Pb4STe3 in P4/mmm | PET-OMat-S (machine-learned potential) | unit cell volume 267.9 Å³ | number of formula units Z 1